DFT results

## TiCuSn$_4$ [P4/mcc, #124]
r2SCAN results
formation energy relative to the convex hull: 147 meV/atom
energy of cohesion: 3.58 eV atom⁻¹
total density of states (TDOS) at E$_F$: 0.46 per eV per atom
bare linear specific-heat coefficient γ$_b$: 6.48 mJ/(mol K²)
ρ$_{calc}$: 7.64 g/cm^3
formation energy with SOC: 0.024 eV atom⁻¹

## LaPtAs [P6$_3$/mmc, #194]
r2SCAN results
formation energy relative to the convex hull: 0.0 meV/atom
energy of cohesion: 5.63 eV atom⁻¹
total density of states (TDOS) at E$_F$: 0.21 per eV per atom
bare linear specific-heat coefficient γ$_b$: 1.47 mJ/(mol K²)
ρ$_{calc}$: 10.04 g/cm^3
formation energy with SOC: -1.453 eV atom⁻¹

## Mg$_2$Fe$_3$Sb [R-3m, #166]
r2SCAN results
formation energy relative to the convex hull: 284 meV/atom
energy of cohesion: 3.26 eV atom⁻¹
total density of states (TDOS) at E$_F$: 0.71 per eV per atom
bare linear specific-heat coefficient γ$_b$: 10.02 mJ/(mol K²)
ρ$_{calc}$: 5.75 g/cm^3
formation energy with SOC: 0.070 eV atom⁻¹

## SrCu2Zn3 [P6/mmm]
r2SCAN results
formation energy relative to the convex hull: 28 meV/atom
energy of cohesion: 2.51 eV atom⁻¹
total density of states (TDOS) at E$_F$: 0.53 per eV per atom
bare linear specific-heat coefficient γ$_b$: 7.56 mJ/(mol K²)
ρ$_{calc}$: 6.62 g/cm^3

## Hf$_2$AgAu [Pmma, #51]
r2SCAN results
formation energy relative to the convex hull: 0.0 meV/atom
energy of cohesion: 5.11 eV atom⁻¹
total density of states (TDOS) at E$_F$: 0.48 per eV per atom
bare linear specific-heat coefficient γ$_b$: 4.56 mJ/(mol K²)
ρ$_{calc}$: 14.26 g/cm^3
formation energy with SOC: -0.371 eV atom⁻¹

## SrZn$_2$Bi$_2$ [P-3m1, #164]
r2SCAN+rVV10 results
formation energy relative to the convex hull: 57 meV/atom
energy of cohesion: 2.49 eV atom⁻¹
total density of states (TDOS) at E$_F$: 0.05 per eV per atom
bare linear specific-heat coefficient γ$_b$: 0.60 mJ/(mol K²)
ρ$_{calc}$: 7.37 g/cm^3
formation energy with SOC: -0.384 eV atom⁻¹

## Sc$_6$FeRu$_5$ [Immm, #71]
r2SCAN results
formation energy relative to the convex hull: 33 meV/atom
energy of cohesion: 5.51 eV atom⁻¹
total density of states (TDOS) at E$_F$: 0.59 per eV per atom
bare linear specific-heat coefficient γ$_b$: 16.7 mJ/(mol K²)
ρ$_{calc}$: 6.99 g/cm^3

## ScNi8 [I4/mmm]
r2SCAN results
formation energy relative to the convex hull: 64 meV/atom
energy of cohesion: 4.70 eV atom⁻¹
total density of states (TDOS) at E$_F$: 0.82 per eV per atom
bare linear specific-heat coefficient γ$_b$: 17.46 mJ/(mol K²)
ρ$_{calc}$: 8.34 g/cm^3

## V$_6$MoCr$_3$ [P2$_1$/m, #11]
r2SCAN results
formation energy relative to the convex hull: 41 meV/atom
energy of cohesion: 4.41 eV atom⁻¹
total density of states (TDOS) at E$_F$: 0.96 per eV per atom
bare linear specific-heat coefficient γ$_b$: 22.7 mJ/(mol K²)
ρ$_{calc}$: 7.06 g/cm^3

## ZrPd$_5$In$_4$ [P4/mmm, #123]
r2SCAN results
formation energy relative to the convex hull: 68 meV/atom
energy of cohesion: 4.17 eV atom⁻¹
total density of states (TDOS) at E$_F$: 0.39 per eV per atom
bare linear specific-heat coefficient γ$_b$: 9.2 mJ/(mol K²)
ρ$_{calc}$: 10.08 g/cm^3

## Ti$_4$Co$_5$Al [P4/mmm, #123]
r2SCAN results
formation energy relative to the convex hull: 43 meV/atom
energy of cohesion: 5.04 eV atom⁻¹
total density of states (TDOS) at E$_F$: 0.48 per eV per atom
bare linear specific-heat coefficient γ$_b$: 11.2 mJ/(mol K²)
ρ$_{calc}$: 6.57 g/cm^3

## Y$_2$PdTe [R3m, #160]
r2SCAN+rVV10 results
formation energy relative to the convex hull: 73 meV/atom
energy of cohesion: 5.08 eV atom⁻¹
total density of states (TDOS) at E$_F$: 0.32 per eV per atom
bare linear specific-heat coefficient γ$_b$: 3.04 mJ/(mol K²)
ρ$_{calc}$: 6.33 g/cm^3
formation energy with SOC: -1.162 eV atom⁻¹

## PrAuSn [P6$_3$mc, #186]
r2SCAN results
remark: 4f levels left out
formation energy relative to the convex hull: 14 meV/atom
total density of states (TDOS) at E$_F$: 0.15 per eV per atom
bare linear specific-heat coefficient γ$_b$: 1.05 mJ/(mol K²)
ρ$_{calc}$: 9.92 g/cm^3
formation energy with SOC: -0.918 eV atom⁻¹

## LiEu2Ge3 [Pnnm]
r2SCAN results
formation energy relative to the convex hull: 4 meV/atom
energy of cohesion: 3.63 eV atom⁻¹
total density of states (TDOS) at E$_F$: 0.61 per eV per atom
bare linear specific-heat coefficient γ$_b$: 8.70 mJ/(mol K²)
ρ$_{calc}$: 6.24 g/cm^3

## Sc$_3$Zn$_3$O [Fd-3m, #227]
r2SCAN results
formation energy relative to the convex hull: 0.0 meV/atom
energy of cohesion: 4.00 eV atom⁻¹
total density of states (TDOS) at E$_F$: 0.51 per eV per atom
bare linear specific-heat coefficient γ$_b$: 8.47 mJ/(mol K²)
ρ$_{calc}$: 5.40 g/cm^3

## ZrV$_2$Te$_6$ [C2/m, #12]
r2SCAN+rVV10 results
formation energy relative to the convex hull: 90 meV/atom
energy of cohesion: 4.06 eV atom⁻¹
total density of states (TDOS) at E$_F$: 0.51 per eV per atom
bare linear specific-heat coefficient γ$_b$: 10.80 mJ/(mol K²)
ρ$_{calc}$: 6.42 g/cm^3
formation energy with SOC: -0.627 eV atom⁻¹

## Mg$_3$Ru$_2$ZnSn$_3$ [P-62m, #189]
r2SCAN results
formation energy relative to the convex hull: 127 meV/atom
energy of cohesion: 3.31 eV atom⁻¹
total density of states (TDOS) at E$_F$: 0.29 per eV per atom
bare linear specific-heat coefficient γ$_b$: 6.12 mJ/(mol K²)
ρ$_{calc}$: 7.21 g/cm^3
formation energy with SOC: -0.091 eV atom⁻¹

## MnRu$_2$ [Cmcm, #63]
r2SCAN results
formation energy relative to the convex hull: 35 meV/atom
energy of cohesion: 5.32 eV atom⁻¹
total density of states (TDOS) at E$_F$: 0.82 per eV per atom
bare linear specific-heat coefficient γ$_b$: 5.82 mJ/(mol K²)
ρ$_{calc}$: 10.58 g/cm^3

## LiCa$_2$Rh$_3$ [R-3m, #166]
r2SCAN results
formation energy relative to the convex hull: 0.0 meV/atom
energy of cohesion: 4.05 eV atom⁻¹
total density of states (TDOS) at E$_F$: 0.61 per eV per atom
bare linear specific-heat coefficient γ$_b$: 8.58 mJ/(mol K²)
ρ$_{calc}$: 6.13 g/cm^3

## BaNi$_3$Si$_2$ [P6$_3$/mmc, #194]
r2SCAN results
formation energy relative to the convex hull: 41 meV/atom
energy of cohesion: 4.72 eV atom⁻¹
total density of states (TDOS) at E$_F$: 0.59 per eV per atom
bare linear specific-heat coefficient γ$_b$: 8.28 mJ/(mol K²)
ρ$_{calc}$: 6.09 g/cm^3

## TiAgAl$_2$ [P4/mmm, #123]
r2SCAN results
formation energy relative to the convex hull: 89 meV/atom
energy of cohesion: 3.95 eV atom⁻¹
total density of states (TDOS) at E$_F$: 0.54 per eV per atom
bare linear specific-heat coefficient γ$_b$: 5.12 mJ/(mol K²)
ρ$_{calc}$: 5.41 g/cm^3

## manganese monoboride (MnB) [I4$_1$/amd, #141]
r2SCAN results
formation energy relative to the convex hull: 12 meV/atom
energy of cohesion: 5.17 eV atom⁻¹
total density of states (TDOS) at E$_F$: 0.29 per eV per atom
bare linear specific-heat coefficient γ$_b$: 1.36 mJ/(mol K²)
ρ$_{calc}$: 6.50 g/cm^3
experimental value: MnB (Pnma): Sommerfeld coefficient = 5.48 mJ/(mol K²); MnB (orthorhombic, Pnma): density = 6.36 g/cm³ (theoretical density)

## MnCoGa [I4mm, #107]
r2SCAN results
formation energy relative to the convex hull: 0.0 meV/atom
energy of cohesion: 3.85 eV atom⁻¹
total density of states (TDOS) at E$_F$: 0.17 per eV per atom
bare linear specific-heat coefficient γ$_b$: 1.20 mJ/(mol K²)
ρ$_{calc}$: 7.94 g/cm^3

## Au$_5$SiSb [P4/mmm, #123]
r2SCAN results
formation energy relative to the convex hull: 83 meV/atom
energy of cohesion: 3.42 eV atom⁻¹
total density of states (TDOS) at E$_F$: 0.24 per eV per atom
bare linear specific-heat coefficient γ$_b$: 3.92 mJ/(mol K²)
ρ$_{calc}$: 14.31 g/cm^3
formation energy with SOC: 0.061 eV atom⁻¹

## Rh$_3$PdB$_2$ [C2/m, #12]
r2SCAN results
formation energy relative to the convex hull: 38 meV/atom
energy of cohesion: 5.76 eV atom⁻¹
total density of states (TDOS) at E$_F$: 0.60 per eV per atom
bare linear specific-heat coefficient γ$_b$: 8.52 mJ/(mol K²)
ρ$_{calc}$: 9.95 g/cm^3

## BaScAu [P4/nmm, #129]
r2SCAN results
formation energy relative to the convex hull: 85 meV/atom
energy of cohesion: 3.72 eV atom⁻¹
total density of states (TDOS) at E$_F$: 1.20 per eV per atom
bare linear specific-heat coefficient γ$_b$: 8.52 mJ/(mol K²)
ρ$_{calc}$: 6.95 g/cm^3
formation energy with SOC: -0.594 eV atom⁻¹

## ScNi$_4$P$_3$ [P4/mmm, #123]
r2SCAN results
formation energy relative to the convex hull: 22 meV/atom
energy of cohesion: 4.93 eV atom⁻¹
total density of states (TDOS) at E$_F$: 0.55 per eV per atom
bare linear specific-heat coefficient γ$_b$: 10.32 mJ/(mol K²)
ρ$_{calc}$: 6.21 g/cm^3

## Ti$_3$Ta$_3$N [Fd-3m, #227]
r2SCAN results
formation energy relative to the convex hull: 321 meV/atom
energy of cohesion: 6.41 eV atom⁻¹
total density of states (TDOS) at E$_F$: 0.95 per eV per atom
bare linear specific-heat coefficient γ$_b$: 15.75 mJ/(mol K²)
ρ$_{calc}$: 10.62 g/cm^3
formation energy with SOC: -0.309 eV atom⁻¹

## Pb$_2$Sn$_3$Se$_6$ [C2/m, #12]
r2SCAN+rVV10 results
formation energy relative to the convex hull: 68 meV/atom
energy of cohesion: 3.45 eV atom⁻¹
total density of states (TDOS) at E$_F$: 0.15 per eV per atom
bare linear specific-heat coefficient γ$_b$: 3.8 mJ/(mol K²)
ρ$_{calc}$: 6.48 g/cm^3
formation energy with SOC: -0.432 eV atom⁻¹

## MnHf$_3$Se$_6$ [R-3, #148]
r2SCAN results
formation energy relative to the convex hull: 8 meV/atom
energy of cohesion: 5.14 eV atom⁻¹
total density of states (TDOS) at E$_F$: 0.30 per eV per atom
bare linear specific-heat coefficient γ$_b$: 7.1 mJ/(mol K²)
ρ$_{calc}$: 7.71 g/cm^3
formation energy with SOC: -1.388 eV atom⁻¹

## Y$_3$RuAl$_3$Sn$_2$ [P-62m, #189]
r2SCAN results
formation energy relative to the convex hull: 51 meV/atom
energy of cohesion: 4.74 eV atom⁻¹
total density of states (TDOS) at E$_F$: 0.29 per eV per atom
bare linear specific-heat coefficient γ$_b$: 6.21 mJ/(mol K²)
ρ$_{calc}$: 5.77 g/cm^3
formation energy with SOC: -0.749 eV atom⁻¹

## Y$_4$MgAl$_2$ [R-3m, #166]
r2SCAN results
formation energy relative to the convex hull: 81 meV/atom
energy of cohesion: 3.87 eV atom⁻¹
total density of states (TDOS) at E$_F$: 0.55 per eV per atom
bare linear specific-heat coefficient γ$_b$: 9.10 mJ/(mol K²)
ρ$_{calc}$: 3.81 g/cm^3